Computed values

compound & space group & method & result \\
\hline
Ni5Cu & P4/mmm & MACE-MPA-0 (machine-learned potential) & cell volume (6 atoms) 66.60 Å³ \\
rhombohedral Y$_{2}$CS & #166 & PBEsol & cell volume (hexagonal axes, Z = 3) 220.2 Å³; volume per atom 18.35 Å³ \\
tetragonal SrO & #129 & rVV10 & cell volume 68.88 Å³; number of formula units Z 2; volume per atom 17.22 Å³ \\
monoclinic Zr$_{10}$Ir$_{9}$AuGe$_{2}$Sb$_{8}$ & #8 & r²SCAN+rVV10 & cell volume 1244 Å³; number of atoms in the cell 60; volume per atom 20.73 Å³ \\
orthorhombic TaVSiGe & #25 & PBEsol & cell volume (8 atoms) 119.3 Å³ \\
tetragonal K$_{2}$ThRu$_{4}$Si$_{2}$P$_{2}$ & #139 & r²SCAN+rVV10 & cell volume (Z = 2) 512.6 Å³ \\
orthorhombic SbNbO$_{4}$ & #65 & PBEsol & cell volume 158.4 Å³; number of formula units Z 2 \\
cubic FeSi & #221 & PBEsol & cell volume 20.41 Å³; number of formula units Z 1; volume per atom 10.20 Å³ \\